Within r2SCAN+rVV10, the Rh-Al compound Rh₂Al₃ (P3̄m1) is found to have an E_f of -0.9 eV atom⁻¹.
Within a search for hops corrected in HSE06 (with a learned potential, which alone relaxed some or all structures), RbCu₂TaTe₄ (rubidium copper tantalum telluride) (Ama2) (ion: Cu, by: vacancy, directions: 1) is found to have an activation energy for copper migration by the vacancy mechanism along the most favourable path, calculated with HSE06 of 0.77 eV.
Within r2SCAN+rVV10, Tl3Bi3US8 (R-3m) is found to have a m* of holes parallel to the (001) plane of 31 m0.
Within DFT (r2SCAN), Lu₂WO₆ (lutetium tungsten oxide) (C2/c) is found to have an E_f of -3.3 eV atom⁻¹.
Within hybrid DFT (HSE06), Rb₂KNiF₆ (rubidium potassium nickel fluoride) (I4/mmm) is found to have a largest sphere-integrated Ni moment magnitude of 0.83 Bohr magnetons.
the Mg-Cd compound Mg₂Cd (C2/c) was studied in DFT (r2SCAN), where its electrical resistivity at 300 K equals 7 uOhm cm.
the Y-Pt-In-Al compound Y₂Pt₄InAl (P3̄m1) was studied in DFT (r2SCAN), where its Fermi-level DOS including spin-orbit effects equals 0.52 per eV per atom.
The (10-12) surface of Hf2Ni3Si (P63/mmc) (no spin) was studied in DFT (r2SCAN), where its work function equals 3.5 eV.
Tl5Si2 (R-3m) was studied in DFT (r2SCAN), where its E_f equals 0.3 eV atom⁻¹.
The point defect Hᵢ× in HfMoAs (hafnium molybdenum arsenide) (P31m) (27-atom host supercell, chemical potentials taken from the elemental phases) was studied in DFT (r2SCAN), where its E_f equals 0.0 eV.
Within DFT (r2SCAN), Ta3ReSb12O32 (P1) is found to have an E_f of -1.8 eV atom⁻¹.
Within DFT (r2SCAN), the Sc-Ta-Be compound ScTaBe₇ (R3̄m) is found to have a ρ_calc of 4.96 g/cc, a decomposition energy (negative if stable) of 15 meV atom⁻¹, an atomization energy per atom of 4.50 eV atom⁻¹ and an electronic density of states at the Fermi level N(E_F) of 0.38 per eV per atom.
Within DFT (r2SCAN), CoAuSb₂ (cobalt gold antimonide) (P3̄m1) is found to have a closest Co–Sb contact distance of 2.61 Å and a closest Co–Au contact distance of 2.71 Å.
Within BLYP, Br1 Ca1 O6 Rh1 (P312) (+1.2% biaxial strain parallel to (0001)) is found to have a volume of 14 Å³ per atom.
Within r2SCAN shifted to the HSE06 gap, Mg₂TiTa₂N₆ (magnesium titanium tantalum nitride) (C2/m) is found to have a n_∞ of 2.90, an ε_∞ of 8.42, a refractive index at a wavelength of 589 nm of 3.25, a double refraction at long wavelengths of 0.545, a Δn at 589 nm of 0.746 and an optical absorption edge at 1 μm⁻¹ (direct transitions only) of 2.64 eV.
Within r2SCAN+rVV10, Zr3AlC2 MAX phase (P63/mmc) is found to have a DFT (r2SCAN+rVV10) work of adhesion to the ruthenium (0001) surface of 5.11 J m⁻².